First-principles data

We ran DFT (r2SCAN) on Pt5SnP (P4/mmm) and found that its unscreened Drude plasma energy is 4.16 eV, its smallest principal value of unscreened ħω_p is 3.88 eV, its solar absorptance of an opaque sample is 44 %, its luminous transmittance T<sub>lum</sub> for a 10 nm thin film is 18 % and its average interband contribution to Im(ε) in the 800–2500 nm range is 29.

When Au1 Ge4 Rb3 (Pmmn) (300 K) is calculated with DFT (r2SCAN), the median speed of the phonons responsible for heat conduction along the easiest heat-flow direction is 2.1 km s⁻¹ and the median lifetime of the phonons responsible for heat conduction along the easiest heat-flow direction is 8.7 ps.

When As2 Ba1 Cu1 Ni1 (I-4m2) is calculated with DFT (r2SCAN), the shear modulus is 31.6 GPa, the E-modulus is 81.6 GPa, the Poisson ratio (ν) is 0.29, the mass per unit volume is 6.65 g/cc, the hydrostatic bulk modulus is 64.2 GPa and the elastic anisotropy index Aᵁ is 1.1.

When p-type transport in orthorhombic Sb<sub>2</sub>O<sub>3</sub> (Pccn) is calculated with HSE06 + SOC, the maximum power factor per unit relaxation time (PF/τ) for Seebeck magnitudes ≥ 100 μV/K at room temperature is 3.9 ×10¹⁰ W/(m K² s) and the maximum power factor per unit relaxation time (PF/τ) for Seebeck magnitudes ≥ 100 μV/K at 600 K is 14 ×10¹⁰ W/(m K² s).